With r2SCAN, we obtain for Y₃IrC₄ (Immm, no. 71) a unscreened plasma energy of free electrons of 3.55 eV, a least unscreened plasma energy over polarisations of 2.03 eV, a lowest plasmon of 14.12 eV, a sunlight absorbed by an opaque piece of 58 %, a daylight through a 10 nm film of 36 % and a width of hyperbolic range of 0.24 eV.
Calculations on YSc₅Mg₆ (Immm, no. 71) with r2SCAN yield a unscreened plasma energy of free electrons of 3.77 eV, a least unscreened plasma energy over polarisations of 3.72 eV, a lowest plasmon of 11.64 eV, a plasmonic quality −ε1/ε2 at 633 nm of 0.24, a sunlight absorbed by an opaque piece of 42 % and a daylight through a 10 nm film of 29 %.
Calculations on Cu5AlP (P4/mmm) with r2SCAN yield a unscreened plasma energy of free electrons of 6.46 eV, a lowest plasmon of 16.76 eV, a plasmonic quality −ε1/ε2 at 633 nm of 0.38, a sunlight absorbed by an opaque piece of 35 %, a daylight through a 10 nm film of 34 % and a width of hyperbolic range of 0.00 eV.
Calculations on Rh₂GeP (Pmc2₁, no. 26) with r2SCAN yield a unscreened plasma energy of free electrons of 3.65 eV, a least unscreened plasma energy over polarisations of 2.78 eV, a lowest plasmon of 20.38 eV, a sunlight absorbed by an opaque piece of 52 %, a daylight through a 10 nm film of 22 % and a width of hyperbolic range of 0.13 eV.
Calculations on Ti₅Nb₂Mo₅ (C2/m, no. 12) with r2SCAN yield a unscreened plasma energy of free electrons of 3.86 eV, a least unscreened plasma energy over polarisations of 2.99 eV, a lowest plasmon of 10.54 eV, a plasmonic quality −ε1/ε2 at 633 nm of 0.16, a sunlight absorbed by an opaque piece of 35 % and a daylight through a 10 nm film of 19 %.
Calculations on ScPd₃In₂ (P-3m1, no. 164) with r2SCAN yield a unscreened plasma energy of free electrons of 5.08 eV, a least unscreened plasma energy over polarisations of 4.50 eV, a lowest plasmon of 11.98 eV, a plasmonic quality −ε1/ε2 at 633 nm of 0.27, a sunlight absorbed by an opaque piece of 39 % and a daylight through a 10 nm film of 41 %.
With r2SCAN, we obtain for AgAl₅ (P4/mmm, no. 123) a unscreened plasma energy of free electrons of 9.60 eV, a least unscreened plasma energy over polarisations of 7.44 eV, a lowest plasmon of 15.56 eV, a plasmonic quality −ε1/ε2 at 633 nm of 1.0, a sunlight absorbed by an opaque piece of 13 % and a daylight through a 10 nm film of 8 %.
Calculations on Sc3Pd2Zn7 (R-3m) with r2SCAN yield a unscreened plasma energy of free electrons of 4.31 eV, a least unscreened plasma energy over polarisations of 4.23 eV, a lowest plasmon of 12.25 eV, a plasmonic quality −ε1/ε2 at 633 nm of 0.74, a sunlight absorbed by an opaque piece of 34 % and a daylight through a 10 nm film of 44 %.
Calculations on YZrTe₃ (C2/m, no. 12) with r²SCAN+rVV10 yield a unscreened plasma energy of free electrons of 2.87 eV, a least unscreened plasma energy over polarisations of 2.12 eV, a lowest plasmon of 16.42 eV, a sunlight absorbed by an opaque piece of 64 %, a daylight through a 10 nm film of 40 % and a width of hyperbolic range of 0.00 eV.
With r2SCAN, we obtain for Zr₃RhPd₂Zn₃ (P-62m, no. 189) a unscreened plasma energy of free electrons of 3.05 eV, a least unscreened plasma energy over polarisations of 2.87 eV, a lowest plasmon of 13.92 eV, a sunlight absorbed by an opaque piece of 43 %, a daylight through a 10 nm film of 21 % and a width of hyperbolic range of 0.00 eV.
Calculations on La₆Au₅In (Immm, no. 71) with r2SCAN yield a unscreened plasma energy of free electrons of 3.74 eV, a least unscreened plasma energy over polarisations of 3.44 eV, a lowest plasmon of 11.62 eV, a plasmonic quality −ε1/ε2 at 633 nm of 0.39, a sunlight absorbed by an opaque piece of 38 % and a daylight through a 10 nm film of 30 %.
With r2SCAN, we obtain for Ni4Rh (I4/mmm) a unscreened plasma energy of free electrons of 6.91 eV, a least unscreened plasma energy over polarisations of 6.30 eV, a plasmonic quality −ε1/ε2 at 633 nm of 0.73, a sunlight absorbed by an opaque piece of 25 %, a daylight through a 10 nm film of 17 % and a width of hyperbolic range of 0.00 eV.